Calculated properties

Crystal & Space group & Method & Remark & Result \\
\hline
GaMg$_3$N$_3$ & P2/m & DFT-r2SCAN & - & unit-cell volume (Z = 2) 169.8 Å³ \\
Zn$_4$CdMgSe$_6$ & Cm & MACE-MPA-0 (machine-learned potential) & - & unit cell volume (24 atoms) 607.6 Å³; volume per atom 25.32 Å³ \\
Al$_2$ZrSrGe$_2$ & Imm2 & DFT-PBE & - & unit cell volume (12 atoms) 257.0 Å³; volume per atom 21.42 Å³ \\
Al7Sb3Te7 & R3 & r²SCAN+rVV10 & - & volume of the conventional unit cell (hexagonal axes, Z = 6) 3332 Å³ \\
Ti2Os & I4/mmm & r²SCAN+rVV10 & - & unit-cell volume (6 atoms) 91.20 Å³ \\
Nd$_2$Te$_3$O$_{12}$ & P$\bar{3}$m1 & DFT-r2SCAN & - & unit cell volume 281.5 Å³; number of atoms in the cell 17 \\
zinc-blende TiN & - & SCAN+rVV10 & - & unit cell volume (Z = 4) 95.75 Å³; volume per atom 11.97 Å³ \\
CuPtOSe & R3m & PET-OMAD-S (machine-learned potential) & - & conventional cell volume (hexagonal axes, 12 atoms) 166.9 Å³ \\
Sr7CaMnTi7O24 & R3m & r²SCAN+U & - & volume of the unit cell (hexagonal axes) 1412 Å³; number of atoms in the cell 120 \\
SrRaP$_6$ & Cm & DFT-r2SCAN & - & unit cell volume 390.9 Å³; number of formula units Z 2; volume per atom 24.43 Å³ \\
BaZnAsF & P4/nmm & DFT (LDA) & - & unit cell volume 159.6 Å³; number of atoms in the cell 8 \\
MgCd & Pm$\bar{3}$m & SCAN & - & volume of the unit cell 40.62 Å³; number of atoms in the cell 2 \\
Ga$_2$Hf$_8$SiGe & P422 & DFT-r2SCAN & - & volume of the conventional unit cell 230.8 Å³; number of formula units Z 1; volume per atom 19.23 Å³ \\
RhNi$_2$La$_4$ & Fdd2 & DFT-r2SCAN & - & cell volume V 1423 Å³; number of atoms in the cell 56 \\
InZnCdSbTe$_2$ & Cc & r²SCAN+rVV10 & - & volume of the conventional unit cell 778.1 Å³; number of atoms in the cell 24; volume per atom 32.42 Å³ \\
ReWB$_4$ & P$\bar{6}$m2 & DFT-r2SCAN & - & volume of the unit cell (Z = 1) 55.68 Å³ \\
MgAt$_2$ & I$\bar{4}$2d & PET-MAD-S 1.6 (machine-learned potential) & doubtful: it relaxed to a cell whose proportions differ from the given one's by over 8% & unit cell volume (12 atoms) 526.9 Å³ \\
Gd$_2$Si$_2$O$_7$ & C2/m & MS1 & - & unit cell volume 298.0 Å³; number of formula units Z 2 \\
A15 PtNb$_3$ & - & DFT-PBEsol & - & cell volume (Z = 2) 135.2 Å³ \\
Ca$_3$SrO$_4$ & R$\bar{3}$m & DFT-r2SCAN & - & volume of the unit cell (hexagonal axes, 24 atoms) 350.2 Å³ \\
Cu$_2$SrO$_2$ & I4$_1$/amd & r²SCAN+U & - & cell volume 290.4 Å³; number of formula units Z 4; volume per atom 14.52 Å³ \\
CaLi$_2$Si & Fm$\bar{3}$m & DFT-r2SCAN & - & volume of the conventional unit cell 281.8 Å³; number of atoms in the cell 16 \\
AuCsF$_6$ & R$\bar{3}$m & DFT-HSE06 & - & conventional cell volume (hexagonal axes) 474.2 Å³; number of atoms in the cell 24 \\
LiTl$_2$SbI$_6$ & Fm$\bar{3}$m & DFT (LDA) & - & unit cell volume 1439 Å³; number of formula units Z 4 \\